Calculated properties

AgIn12Bi6 in R-3; r²SCAN+rVV10; EFG V_zz (Bi) 17.2 ×10²¹ V/m²; asymmetry parameter η of the Bi EFG tensor 0.84; magnitude of the Bi quadrupole coupling constant 176 MHz; highest pure quadrupole resonance frequency of bismuth 27.5 MHz
Co2NbSn in Fm-3m; r²SCAN; μ_0M_s 0.60 T; spin polarization of the density of states at the Fermi level 93 %; vs experiment: saturation moment per atom 0.172 μB
RbKSn2O3 in R-3m; an optimally tuned hybrid with spin-orbit coupling; computed band gap 2.35 eV
Ca5In2Sb6 in Pbam, at a temperature of 300 K; r²SCAN+rVV10; median mean free path of heat carriers 20 nm; median v_g of heat-carrying phonons 1.8 km/s; thermal-conductivity-weighted median phonon lifetime 11 ps
BaMgW2O8 in I-4m2; r²SCAN; atomic volume 16.3 Å3/atom
Zn3FeCr8Se16 in R3m; r²SCAN; μ_0M_s 0.40 T
Na3Sr3AsSb2 in P-62m, external pressure of 3 GPa; GGA-PBEsol; lowest zone-centre optic mode frequency (negative when imaginary) 92.56 1/cm
SrPdO2 in Cmcm; r²SCAN; EFG V_zz (Sr) -13.1 ×10²¹ V/m²; asymmetry parameter η of the Sr EFG tensor 0.99; magnitude of the Sr quadrupole coupling constant 96.4 MHz; highest pure quadrupole resonance frequency of strontium 14.7 MHz; EFG V_zz (O) -11.0 ×10²¹ V/m²; asymmetry parameter η of the O EFG tensor 0.02